Computed values

orthorhombic Tl2GeTe4 (space group Pnma) by r²SCAN+rVV10 -> shear elastic modulus 12 GPa, Young's modulus 31 GPa
trigonal Tl2Te (dithallium telluride) (space group P-3m1) by r²SCAN+rVV10 -> shear elastic modulus 12 GPa, Young's modulus 31 GPa